| crystal | symmetry | method | remark | result |
|---|---|---|---|---|
| TlRhVCl$_{6}$ | P312 | r²SCAN+U+rVV10 | - | total magnetic moment 3.00 μB/formula unit |
| WFe2Be | Fm-3m | PBEsol | - | magnetic moment 0.00 μB per formula unit |
| NdNi4Ag | F-43m | PBEsol | another spin order may be lower | total magnetization per formula unit 1.6 μ_B |
| Li$_{10}$Ni$_{4}$GeO$_{11}$ | P$\bar{1}$ | r²SCAN+U | the magnetic order is undecided | total magnetic moment 0.00 μB/formula unit |
| AgTiF$_{6}$ | Pmc2$_{1}$ | r²SCAN+U | - | total magnetic moment 0.00 μB per formula unit |
| BaCr$_{2}$V$_{2}$O$_{8}$ | P1 | r2SCAN | another spin order may be lower | net moment 8.00 μB/formula unit |
| Ni$_{2}$InNbO$_{6}$ | R3 | r²SCAN+U | - | total spin moment 0.00 μB per formula unit |
| MgLu$_{2}$IrO$_{6}$ | R$\bar{3}$ | r²SCAN+rVV10 | another spin order may be lower | total magnetic moment 0.99 μB per formula unit |
| Cu$_{2}$Ni$_{2}$O$_{5}$ | P$\bar{3}$m1 | r²SCAN+U | - | total spin moment per formula unit 0.00 μB |
| V$_{2}$WTiO$_{8}$ | Pm | PBEsol | another spin order may be lower | net moment 3.27 μB/formula unit |
| Ni$_{3}$Au | R$\bar{3}$m | LDA | another spin order may be lower | magnetic moment 1.73 μB/formula unit |
| NaBF4 | I-4 | r²SCAN+rVV10 | - | net moment 0.00 μB/formula unit |
| hausmannite (Mn$_{3}$O$_{4}$) | - | optB88-vdW | in its own antiferromagnetic order | net magnetic moment 0.00 μB per formula unit |
| NaDySSe | R3m | PBEsol+SOC | another spin order may be lower | total magnetic moment 4.91 μB per formula unit |
| DyFe6Ga6 | Immm | r2SCAN | 4f moments left out | total magnetic moment 13.09 μB/formula unit |
| NaCaTiTaO$_{6}$ | Pc | r2SCAN | - | magnetic moment per formula unit 0.00 μB |